Formula & Symmetry & Method & Result \\
\hline
tetragonal LaVO4 (lanthanum vanadate) & I41/a & DFT-r2SCAN & average on-site force constant of La 164 N/m; average on-site force constant of V 750 N/m; average on-site force constant of O 216 N/m \\
orthorhombic HgBeSe2 & Pna21 & DFT-r2SCAN & average on-site force constant of Hg 70 N/m; average on-site force constant of Be 106 N/m; average on-site force constant of Se 134 N/m \\
monoclinic Rb2GeS3 & C2/m & r2SCAN+rVV10 & average on-site force constant of Rb 29 N/m; average on-site force constant of Ge 268 N/m; average on-site force constant of S 117 N/m \\
rhombohedral CoTi4(PO4)6 & R-3 & r2SCAN+U & average on-site force constant of Co 120 N/m; average on-site force constant of Ti 406 N/m; average on-site force constant of P 984 N/m; average on-site force constant of O 355 N/m \\
monoclinic Li5TaO5 & C2/m & DFT-r2SCAN & average on-site force constant of Li 70 N/m; average on-site force constant of Ta 538 N/m; average on-site force constant of O 207 N/m \\
DyZn2 & Imma & DFT-r2SCAN & average on-site force constant of Dy 82 N/m; average on-site force constant of Zn 81 N/m \\
alpha-Fe6Ga5 & - & DFT-r2SCAN & average on-site force constant of Fe 137 N/m; average on-site force constant of Ga 125 N/m \\
tetragonal MgTiNi2Bi2 & I-42d & DFT-r2SCAN & average on-site force constant of Mg 76 N/m; average on-site force constant of Ti 125 N/m; average on-site force constant of Ni 126 N/m; average on-site force constant of Bi 160 N/m \\
monoclinic Sr2Ge3O8 & C2/m & DFT-r2SCAN & average on-site force constant of Sr 149 N/m; average on-site force constant of Ge 419 N/m; average on-site force constant of O 235 N/m \\
rhombohedral ordered Ga0.8Al0.2Sb & R3m & r2SCAN+rVV10 & average on-site force constant of Ga 132 N/m; average on-site force constant of Al 140 N/m; average on-site force constant of Sb 153 N/m \\
orthorhombic MgZnPtO4 & Imma & DFT-r2SCAN & average on-site force constant of Mg 199 N/m; average on-site force constant of Zn 158 N/m; average on-site force constant of Pt 698 N/m; average on-site force constant of O 245 N/m \\
orthorhombic Tl2P2S6 & Immm & DFT-r2SCAN & average on-site force constant of Tl 16 N/m; average on-site force constant of P 370 N/m; average on-site force constant of S 150 N/m \\
rhombohedral MnGa & R-3m & DFT-r2SCAN & average on-site force constant of Mn 126 N/m; average on-site force constant of Ga 92 N/m \\
tetragonal ZnInGaTe4 & I-4 & r2SCAN+rVV10 & average on-site force constant of Zn 78 N/m; average on-site force constant of In 119 N/m; average on-site force constant of Ga 124 N/m; average on-site force constant of Te 107 N/m \\
tetragonal CaMg2MnS4 & I4/mmm & DFT-r2SCAN & average on-site force constant of Ca 129 N/m; average on-site force constant of Mg 56 N/m; average on-site force constant of Mn 65 N/m; average on-site force constant of S 101 N/m \\
monoclinic C4H6O7Sr & P21 & r2SCAN+rVV10 & average on-site force constant of Sr 131 N/m; average on-site force constant of H 247 N/m; average on-site force constant of C 831 N/m; average on-site force constant of O 457 N/m \\